Computed values

With MACE-MPA-0 (machine-learned potential), we obtain for the Mo-Ir-Co compound MoIrCo₂ [Amm2] a conventional cell volume (Z = 4) of 204.2 Å³.
With r²SCAN, we obtain for the Fe-Ni-Ir-Pt compound Fe₂NiIrPt [Imm2] a volume of the conventional unit cell (10 atoms) of 131.1 Å³.
Calculations on CsMg3ZnPAs2 [Pmm2] with PET-OMat-S+D3(BJ) (machine-learned potential) yield a cell volume V (8 atoms) of 194.6 Å³ and a volume per atom of 24.32 Å³.
Calculations on ordered Si₀.₅Sn₀.₅ [P6₃mc] with CHGNet 0.3.0 (machine-learned potential) yield a unit cell volume (4 atoms) of 111.0 Å³.
With PBEsol, we obtain for the magnesium beryllium zinc sulfide Mg₂Be₂Zn₃S₇ [Cm] a unit-cell volume (28 atoms) of 518.4 Å³.
Calculations on HfTiNS [P63mc] with HSE06 yield a unit-cell volume of 105.5 Å³, a number of formula units Z of 2 and a volume per atom of 13.19 Å³.
Calculations on the strontium lanthanum gallium oxide SrLa₂Ga₂O₇ [Ama2] with r²SCAN yield a volume of the unit cell of 610.1 Å³, a number of atoms in the cell of 48 and a volume per atom of 12.71 Å³.
With PBE+D3(BJ), we obtain for GeSSe [P3m1] a conventional cell volume (Z = 1) of 62.38 Å³.